Calculated properties

Compound	Symmetry	Theory	Mean Bader charge on copper atoms [e]	Mean Bader charge on gallium atoms [e]	Mean Bader charge on aluminum atoms [e]	Mean Bader charge on selenium atoms [e]
Cu2GaAlSe4	I-4	r2SCAN	0.42	1.07	2.20	-1.03